trigonal AuIr2Mg6 [No. 164] was studied in r2SCAN meta-GGA, where its energy above hull (E_hull) equals 59 meV/atom, its atomization energy per atom equals 3.46 eV atom⁻¹, its DOS(EF) equals 0.40 per eV per atom, its band-structure Sommerfeld coefficient γ_band equals 8.46 mJ/(mol K²), its theoretical density equals 7.94 g/cm3 and its ΔHf (incl. SOC) equals -0.350 eV atom⁻¹. Within r2SCAN+rVV10, orthorhombic BiLa5Se4 [No. 71] is found to have an energy above hull (E_hull) of 28 meV/atom, an atomization energy per atom of 5.50 eV atom⁻¹, a DOS(EF) of 0.56 per eV per atom, a band-structure Sommerfeld coefficient γ_band of 13.3 mJ/(mol K²), a theoretical density of 6.80 g/cm3 and a ΔHf (incl. SOC) of -2.050 eV atom⁻¹. orthorhombic RhCo2Hf3 [No. 65] was studied in r2SCAN meta-GGA, where its energy above hull (E_hull) equals 18 meV/atom, its atomization energy per atom equals 6.24 eV atom⁻¹, its DOS(EF) equals 0.48 per eV per atom, its band-structure Sommerfeld coefficient γ_band equals 6.84 mJ/(mol K²), its theoretical density equals 12.74 g/cm3 and its ΔHf (incl. SOC) equals -0.582 eV atom⁻¹. orthorhombic NbZrN2 [No. 57] was studied in r2SCAN meta-GGA, where its energy above hull (E_hull) equals 65 meV/atom, its atomization energy per atom equals 7.01 eV atom⁻¹, its DOS(EF) equals 0.32 per eV per atom, its band-structure Sommerfeld coefficient γ_band equals 2.96 mJ/(mol K²) and its theoretical density equals 7.78 g/cm3. Within r2SCAN meta-GGA, YMn10Fe2 [C2221] is found to have an energy above hull (E_hull) of 71 meV/atom, an atomization energy per atom of 3.49 eV atom⁻¹, a DOS(EF) of 0.57 per eV per atom, a band-structure Sommerfeld coefficient γ_band of 17.4 mJ/(mol K²) and a theoretical density of 6.35 g/cm3. tetragonal Pt2Ir2La2P3 [No. 119] was studied in r2SCAN meta-GGA, where its energy above hull (E_hull) equals 0.0 meV/atom, its atomization energy per atom equals 6.10 eV atom⁻¹, its DOS(EF) equals 0.43 per eV per atom, its band-structure Sommerfeld coefficient γ_band equals 9.18 mJ/(mol K²), its theoretical density equals 11.54 g/cm3 and its ΔHf (incl. SOC) equals -1.231 eV atom⁻¹. tetragonal Ga5PdCo4 [No. 123] was studied in r2SCAN meta-GGA, where its energy above hull (E_hull) equals 28 meV/atom, its atomization energy per atom equals 3.97 eV atom⁻¹, its DOS(EF) equals 0.34 per eV per atom, its band-structure Sommerfeld coefficient γ_band equals 8.1 mJ/(mol K²) and its theoretical density equals 9.37 g/cm3. orthorhombic Ti6SiN4 [No. 63] was studied in r2SCAN meta-GGA, where its energy above hull (E_hull) equals 35 meV/atom, its atomization energy per atom equals 6.34 eV atom⁻¹, its DOS(EF) equals 0.54 per eV per atom, its band-structure Sommerfeld coefficient γ_band equals 14.1 mJ/(mol K²) and its theoretical density equals 5.05 g/cm3. Within r2SCAN meta-GGA, tetragonal Al6CoBa [No. 123] is found to have an energy above hull (E_hull) of 175 meV/atom, an atomization energy per atom of 3.75 eV atom⁻¹, a DOS(EF) of 0.44 per eV per atom, a band-structure Sommerfeld coefficient γ_band of 8.32 mJ/(mol K²) and a theoretical density of 3.77 g/cm3. Within r2SCAN meta-GGA, hexagonal barium rhodate (BaRhO3) [No. 194] is found to have an energy above hull (E_hull) of 5 meV/atom, an atomization energy per atom of 5.06 eV atom⁻¹, a DOS(EF) of 0.47 per eV per atom, a band-structure Sommerfeld coefficient γ_band of 5.55 mJ/(mol K²) and a theoretical density of 6.69 g/cm3. Within r2SCAN meta-GGA, ScZrNi4Ga2 [P-6m2] is found to have an energy above hull (E_hull) of 11 meV/atom, an atomization energy per atom of 4.84 eV atom⁻¹, a DOS(EF) of 0.70 per eV per atom, a band-structure Sommerfeld coefficient γ_band of 13.28 mJ/(mol K²) and a theoretical density of 7.40 g/cm3. Within r2SCAN meta-GGA, rhombohedral Mo6LuSe8 [No. 148] is found to have an energy above hull (E_hull) of 33 meV/atom, an atomization energy per atom of 4.69 eV atom⁻¹, a DOS(EF) of 0.49 per eV per atom, a band-structure Sommerfeld coefficient γ_band of 17.2 mJ/(mol K²) and a theoretical density of 7.52 g/cm3. tetragonal CuZrSc [No. 107] was studied in r2SCAN meta-GGA, where its energy above hull (E_hull) equals 84 meV/atom, its atomization energy per atom equals 4.63 eV atom⁻¹, its DOS(EF) equals 1.05 per eV per atom, its band-structure Sommerfeld coefficient γ_band equals 7.44 mJ/(mol K²) and its theoretical density equals 5.72 g/cm3. tetragonal EuLiBr4 [No. 88] was studied in r2SCAN+rVV10, where its energy above hull (E_hull) equals 32 meV/atom, its atomization energy per atom equals 3.45 eV atom⁻¹, its DOS(EF) equals 0.61 per eV per atom, its band-structure Sommerfeld coefficient γ_band equals 8.64 mJ/(mol K²) and its theoretical density equals 4.77 g/cm3. HfVP [Pnma] was studied in r2SCAN meta-GGA, where its energy above hull (E_hull) equals 0.0 meV/atom, its atomization energy per atom equals 5.98 eV atom⁻¹, its DOS(EF) equals 0.42 per eV per atom, its band-structure Sommerfeld coefficient γ_band equals 2.94 mJ/(mol K²), its theoretical density equals 9.71 g/cm3 and its ΔHf (incl. SOC) equals -1.174 eV atom⁻¹. tetragonal AuAgPd2 [No. 139] was studied in r2SCAN meta-GGA, where its energy above hull (E_hull) equals 11 meV/atom, its atomization energy per atom equals 3.72 eV atom⁻¹, its DOS(EF) equals 0.43 per eV per atom, its band-structure Sommerfeld coefficient γ_band equals 4.08 mJ/(mol K²), its theoretical density equals 13.37 g/cm3 and its ΔHf (incl. SOC) equals -0.097 eV atom⁻¹. Within r2SCAN meta-GGA, La8CoNiPt2 [P2/m] is found to have an energy above hull (E_hull) of 99 meV/atom, an atomization energy per atom of 4.79 eV atom⁻¹, a DOS(EF) of 0.77 per eV per atom, a band-structure Sommerfeld coefficient γ_band of 21.8 mJ/(mol K²), a theoretical density of 7.08 g/cm3 and a ΔHf (incl. SOC) of -0.429 eV atom⁻¹. Within r2SCAN meta-GGA, orthorhombic Ga2Ag4Y [No. 65] is found to have an energy above hull (E_hull) of 65 meV/atom, an atomization energy per atom of 3.31 eV atom⁻¹, a DOS(EF) of 0.47 per eV per atom, a band-structure Sommerfeld coefficient γ_band of 7.77 mJ/(mol K²) and a theoretical density of 8.27 g/cm3. orthorhombic InCuTi [No. 63] was studied in r2SCAN meta-GGA, where its energy above hull (E_hull) equals 43 meV/atom, its atomization energy per atom equals 3.83 eV atom⁻¹, its DOS(EF) equals 0.47 per eV per atom, its band-structure Sommerfeld coefficient γ_band equals 3.36 mJ/(mol K²) and its theoretical density equals 7.65 g/cm3. Within r2SCAN meta-GGA, orthorhombic CuPd3La4 [No. 25] is found to have an energy above hull (E_hull) of 9 meV/atom, an atomization energy per atom of 4.65 eV atom⁻¹, a DOS(EF) of 0.86 per eV per atom, a band-structure Sommerfeld coefficient γ_band of 16.24 mJ/(mol K²) and a theoretical density of 7.61 g/cm3. Within r2SCAN meta-GGA, orthorhombic TiEu2SbO7 [No. 46] is found to have an energy above hull (E_hull) of 0.0 meV/atom, an atomization energy per atom of 5.78 eV atom⁻¹, a DOS(EF) of 0.70 per eV per atom, a band-structure Sommerfeld coefficient γ_band of 18.3 mJ/(mol K²), a theoretical density of 6.88 g/cm3 and a ΔHf (incl. SOC) of -2.919 eV atom⁻¹. tetragonal titanium diantimonide (TiSb2) [No. 140] was studied in r2SCAN meta-GGA, where its energy above hull (E_hull) equals 0.0 meV/atom, its atomization energy per atom equals 3.68 eV atom⁻¹, its DOS(EF) equals 0.18 per eV per atom, its band-structure Sommerfeld coefficient γ_band equals 1.26 mJ/(mol K²), its theoretical density equals 7.44 g/cm3 and its ΔHf (incl. SOC) equals -0.414 eV atom⁻¹. Within r2SCAN meta-GGA, orthorhombic Ag2Pt2Ca5 [No. 64] is found to have an energy above hull (E_hull) of 37 meV/atom, an atomization energy per atom of 3.66 eV atom⁻¹, a DOS(EF) of 0.50 per eV per atom, a band-structure Sommerfeld coefficient γ_band of 10.53 mJ/(mol K²), a theoretical density of 5.75 g/cm3 and a ΔHf (incl. SOC) of -0.580 eV atom⁻¹. trigonal Al2PdNi3Hf2 [No. 156] was studied in r2SCAN meta-GGA, where its energy above hull (E_hull) equals 17 meV/atom, its atomization energy per atom equals 5.43 eV atom⁻¹, its DOS(EF) equals 0.61 per eV per atom, its band-structure Sommerfeld coefficient γ_band equals 11.44 mJ/(mol K²), its theoretical density equals 9.67 g/cm3 and its ΔHf (incl. SOC) equals -0.687 eV atom⁻¹. Sc3Ni7Al2 [R-3m] was studied in r2SCAN meta-GGA, where its energy above hull (E_hull) equals 33 meV/atom, its atomization energy per atom equals 4.85 eV atom⁻¹, its DOS(EF) equals 0.73 per eV per atom, its band-structure Sommerfeld coefficient γ_band equals 20.8 mJ/(mol K²) and its theoretical density equals 6.11 g/cm3. Y2NbRu2 [Immm] was studied in r2SCAN meta-GGA, where its energy above hull (E_hull) equals 11 meV/atom, its atomization energy per atom equals 5.79 eV atom⁻¹, its DOS(EF) equals 0.76 per eV per atom, its band-structure Sommerfeld coefficient γ_band equals 8.95 mJ/(mol K²) and its theoretical density equals 7.45 g/cm3. orthorhombic Hg3CuS4 [No. 31] was studied in r2SCAN meta-GGA, where its energy above hull (E_hull) equals 63 meV/atom, its atomization energy per atom equals 2.33 eV atom⁻¹, its DOS(EF) equals 0.44 per eV per atom, its band-structure Sommerfeld coefficient γ_band equals 8.24 mJ/(mol K²), its theoretical density equals 7.03 g/cm3 and its ΔHf (incl. SOC) equals -0.204 eV atom⁻¹. Within r2SCAN meta-GGA, triclinic GaFe4Mn [No. 2] is found to have an energy above hull (E_hull) of 50 meV/atom, an atomization energy per atom of 4.17 eV atom⁻¹, a DOS(EF) of 0.57 per eV per atom, a band-structure Sommerfeld coefficient γ_band of 8.10 mJ/(mol K²) and a theoretical density of 7.70 g/cm3. orthorhombic Sn2MnS4 [No. 65] was studied in r2SCAN meta-GGA, where its energy above hull (E_hull) equals 125 meV/atom, its atomization energy per atom equals 3.63 eV atom⁻¹, its DOS(EF) equals 0.45 per eV per atom, its band-structure Sommerfeld coefficient γ_band equals 7.49 mJ/(mol K²), its theoretical density equals 4.44 g/cm3 and its ΔHf (incl. SOC) equals -0.540 eV atom⁻¹. monoclinic RbCs2P2 [No. 15] was studied in r2SCAN+rVV10, where its energy above hull (E_hull) equals 49 meV/atom, its atomization energy per atom equals 2.36 eV atom⁻¹, its DOS(EF) equals 0.16 per eV per atom, its band-structure Sommerfeld coefficient γ_band equals 1.90 mJ/(mol K²) and its theoretical density equals 3.70 g/cm3. Within r2SCAN meta-GGA, orthorhombic CoTbSi [No. 62] is found to have an energy above hull (E_hull) of 50 meV/atom, a DOS(EF) of 0.58 per eV per atom, a band-structure Sommerfeld coefficient γ_band of 4.11 mJ/(mol K²), a theoretical density of 8.16 g/cm3 and a total magnetic moment μ_tot excluding 4f electrons of 0.00 μB per formula unit. Within r2SCAN meta-GGA, orthorhombic Bi2O5B [No. 36] is found to have an energy above hull (E_hull) of 77 meV/atom, an atomization energy per atom of 4.70 eV atom⁻¹, a DOS(EF) of 0.28 per eV per atom, a band-structure Sommerfeld coefficient γ_band of 5.28 mJ/(mol K²), a theoretical density of 8.25 g/cm3 and a ΔHf (incl. SOC) of -1.451 eV atom⁻¹.